amorphous InGaZnO4, substitutional C impurity at the Ga site (C_Ga), mean over sites, Fermi level at the valence band's top, against graphite and α-Ga / DFT-r2SCAN (remark: the same calculation in HSE06 failed its lab check; a learned potential made the glass) / formation energy E^f[X^q] at q = +1 0.91 eV / formation energy E^f[X^q] at q = -1 5.76 eV
amorphous Si4O5N2, Al on Si's site, mean over sites, Fermi level at the valence band's top, against fcc Al and Si / DFT-r2SCAN (remark: the same calculation in HSE06 failed its lab check in oxides; a learned potential made the glass) / formation energy E^f[X^q] at q = 0 1.62 eV / formation energy E^f[X^q] at q = -1 2.03 eV
amorphous ZnSnO3, substitutional N impurity at the O site (N_O), site-averaged, E_F − E_VBM = 0, reservoirs: N2 molecules and O2 molecules / DFT-r2SCAN (remark: the same calculation in HSE06 failed its lab check; a learned potential made the glass) / formation energy E^f[X^q] at q = +1 3.90 eV / formation energy E^f[X^q] at q = 0 4.40 eV / formation energy E^f[X^q] at q = -1 5.32 eV
amorphous TeO2, interstitial H (H_i), site-averaged, E_F at the VBM, chemical potential referenced to molecular H2 / DFT-r2SCAN (remark: the same calculation in HSE06 failed its lab check; a learned potential made the glass) / formation energy E^f[X^q] at q = +1 -2.24 eV / formation energy E^f[X^q] at q = 0 0.19 eV / formation energy E^f[X^q] at q = -1 1.72 eV
amorphous In2O3, interstitial F, mean over sites, Fermi level at the valence band's top, against F2 molecules / DFT-r2SCAN (remark: the same calculation in HSE06 failed its lab check; a learned potential made the glass) / formation energy E^f[X^q] at q = 0 -1.18 eV / formation energy E^f[X^q] at q = -1 -0.82 eV
amorphous Hf2Si2N2O5, interstitial H (H_i), site-averaged, E_F at the VBM, chemical potential referenced to molecular H2 / DFT-HSE06 (remark: this method failed its lab check in oxides; a learned potential made the glass; the carrier often lies away from the defect) / formation energy E^f[X^q] at q = 0 1.17 eV
amorphous SiN1.333, interstitial Fe (Fe_i), site-averaged, E_F at the VBM, referenced to bcc Fe / DFT-r2SCAN (remark: the same calculation in HSE06 failed its lab check in oxides; a learned potential made the glass) / formation energy E^f[X^q] at q = +3 0.76 eV / formation energy E^f[X^q] at q = +2 -0.10 eV / formation energy E^f[X^q] at q = +1 0.84 eV / formation energy E^f[X^q] at q = 0 2.74 eV
amorphous ZrSiO4, substitutional W impurity at the Zr site (W_Zr), site-averaged, E_F at the VBM, relative to bcc W and ω-Zr / DFT-r2SCAN (remark: the same calculation in HSE06 failed its lab check; a learned potential made the glass) / formation energy E^f[X^q] at q = +2 1.14 eV / formation energy E^f[X^q] at q = +1 3.22 eV / formation energy E^f[X^q] at q = 0 6.22 eV / formation energy E^f[X^q] at q = -1 9.99 eV
amorphous TiO2, interstitial Ti, mean over sites, Fermi level at the valence band's top, against ω-Ti / DFT-r2SCAN (remark: the same calculation in HSE06 failed its lab check; a learned potential made the glass) / formation energy E^f[X^q] at q = +4 -12.70 eV / formation energy E^f[X^q] at q = +3 -10.23 eV / formation energy E^f[X^q] at q = +2 -7.47 eV / formation energy E^f[X^q] at q = +1 -4.74 eV
rock-salt NaF, Schottky pair of positive- and negative-ion vacancies / DFT-HSE06 / E_f (infinitely separated, fully charged defects) 2.82 eV
amorphous GeO2, B on Ge's site, mean over sites, Fermi level at the valence band's top, against α-rhombohedral B and Ge / DFT-r2SCAN (remark: the same calculation in HSE06 failed its lab check; a learned potential made the glass) / formation energy E^f[X^q] at q = 0 0.26 eV / formation energy E^f[X^q] at q = -1 1.56 eV
amorphous Al2O3, substitutional Au impurity at the Al site (Au_Al), site-averaged, E_F at VBM, μ from fcc Au and fcc Al / DFT-r2SCAN (remark: the same calculation in HSE06 failed its lab check; a learned potential made the glass) / formation energy E^f[X^q] at q = +1 9.45 eV / formation energy E^f[X^q] at q = 0 9.51 eV / formation energy E^f[X^q] at q = -1 11.15 eV / formation energy E^f[X^q] at q = -2 13.23 eV
amorphous Al2HfO5, interstitial H (H_i), site-averaged, E_F at the VBM, chemical potential referenced to molecular H2 / DFT-HSE06 (remark: this method failed its lab check; a learned potential made the glass; the carrier often lies away from the defect) / formation energy E^f[X^q] at q = 0 1.93 eV
amorphous LaAlO3, interstitial C, mean over sites, Fermi level at the valence band's top, against graphite / DFT-r2SCAN (remark: the same calculation in HSE06 failed its lab check; a learned potential made the glass) / formation energy E^f[X^q] at q = +4 -4.61 eV / formation energy E^f[X^q] at q = +3 -2.21 eV / formation energy E^f[X^q] at q = +2 -1.18 eV / formation energy E^f[X^q] at q = +1 1.53 eV / formation energy E^f[X^q] at q = 0 4.37 eV / formation energy E^f[X^q] at q = -1 7.01 eV
amorphous AlN, interstitial C, mean over sites, Fermi level at the valence band's top, against graphite / DFT-r2SCAN (remark: the same calculation in HSE06 failed its lab check in oxides; a learned potential made the glass) / formation energy E^f[X^q] at q = -3 9.86 eV